F4K2O2Os (space group C2/m, No. 12) / GGA-PBEsol (remark: doubtful: two programs disagree under PBEsol) / volume of the conventional unit cell (18 atoms): 259.2 Å³
Mg2Pb2S3Se (space group Cmm2, No. 35) / GGA-PBEsol / volume of the conventional unit cell (16 atoms): 463.7 Å³
HfZrTi2V2Ru2 (space group P-4m2) / HSE / volume of the conventional unit cell (8 atoms): 132.5 Å³ / volume per atom: 16.56 Å³
O2PbY2 (space group I4/mmm, No. 139) / r²SCAN / volume of the conventional unit cell (10 atoms): 206.4 Å³
NbSi8Ta2Ti4V (space group Cmmm, No. 65) / GGA-PBE / volume of the conventional unit cell: 478.7 Å³ / number of atoms in the cell: 32
cubic gallium arsenide / PET-OMAD-S (machine-learned potential) / volume of the conventional unit cell (Z = 4): 181.7 Å³
O3-NaRhO2 (space group R-3m) / MACE-MPA-0 (machine-learned potential) / volume of the conventional unit cell (hexagonal axes, Z = 3): 136.1 Å³ / volume per atom: 11.34 Å³
WTe2I (space group Pmmn) / r2SCAN+rVV10 / volume of the conventional unit cell (16 atoms): 475.2 Å³ / volume per atom: 29.70 Å³
RbAlO2 (space group Fd-3m) / r²SCAN / volume of the conventional unit cell: 516.8 Å³ / number of atoms in the cell: 32 / volume per atom: 16.15 Å³
Nb3MnCo4B2 (space group P4/mbm) / r²SCAN / volume of the conventional unit cell (Z = 2): 232.4 Å³
LiPrSn (space group P63mc, No. 186) / r²SCAN / volume of the conventional unit cell (Z = 8): 619.4 Å³
Cu2ZnZr (space group Fm-3m, No. 225) / GGA-PBEsol / volume of the conventional unit cell (16 atoms): 230.2 Å³ / volume per atom: 14.38 Å³
Ca4Se5Y (space group I4/mmm, No. 139) / r²SCAN / volume of the conventional unit cell: 509.0 Å³ / number of formula units Z: 2
BrCuGaI3 (space group Cm, No. 8) / PBE+D3(BJ) / volume of the conventional unit cell: 353.9 Å³ / number of formula units Z: 2 / volume per atom: 29.49 Å³
half-Heusler AlLiSi / PET-MAD-S 1.6 (machine-learned potential) / volume of the conventional unit cell: 207.0 Å³ / number of formula units Z: 4
AsCoFeMn (space group I41/amd, No. 141) / r²SCAN / volume of the conventional unit cell: 436.8 Å³ / number of formula units Z: 8
InO2Ta (space group P63/mmc, No. 194) / r²SCAN / volume of the conventional unit cell (Z = 2): 112.7 Å³ / volume per atom: 14.09 Å³
Ba2CsF11Ga2 (space group I4/mmm, No. 139) / r²SCAN / volume of the conventional unit cell: 547.2 Å³ / number of formula units Z: 2 / volume per atom: 17.10 Å³
Fe3Ni4 (space group C2/m, No. 12) / PET-OMat-S (machine-learned potential) / volume of the conventional unit cell (14 atoms): 156.5 Å³
GeOS3Si (space group P1, No. 1) / r²SCAN / volume of the conventional unit cell (Z = 1): 128.5 Å³ / volume per atom: 21.42 Å³
K2NiF4-type strontium orthotitanate / PET-OMAD-S (machine-learned potential) / volume of the conventional unit cell (14 atoms): 187.1 Å³
N2SiTi4 (space group Cmcm, No. 63) / r²SCAN / volume of the conventional unit cell (28 atoms): 338.2 Å³
PTaO4 (space group Cmcm) / SevenNet-0 (machine-learned potential) / volume of the conventional unit cell (24 atoms): 270.5 Å³
Ba2Pt3 (space group P-3m1, No. 164) / rMS-RPBEl / volume of the conventional unit cell (Z = 1): 173.5 Å³ / volume per atom: 34.69 Å³
MoPtRhRu (space group Pmmm, No. 47) / HSEsol / volume of the conventional unit cell (Z = 1): 55.35 Å³ / volume per atom: 13.84 Å³
MnPtNi2 (space group I-4m2) / r²SCAN (remark: not the ground state) / volume of the conventional unit cell (Z = 2): 101.7 Å³
CdGa2SnO6 (space group P-3m1) / rev-vdW-DF2 / volume of the conventional unit cell (Z = 1): 124.1 Å³ / volume per atom: 12.41 Å³
Ca12La3SmO14 (space group P4mm) / r²SCAN / volume of the conventional unit cell (Z = 1): 471.3 Å³
Ag3Pd3AuSb (space group Pmmm) / GGA-PBEsol / volume of the conventional unit cell (8 atoms): 130.5 Å³
L12 NbZn3 / r²SCAN / volume of the conventional unit cell: 59.47 Å³ / number of formula units Z: 1
As8In7S32Ti (space group I-4, No. 82) / r2SCAN+rVV10 / volume of the conventional unit cell (96 atoms): 2423 Å³
MgCd3Se3S (space group R3m) / GGA-PBEsol / volume of the conventional unit cell (hexagonal axes, 24 atoms): 642.6 Å³ / volume per atom: 26.78 Å³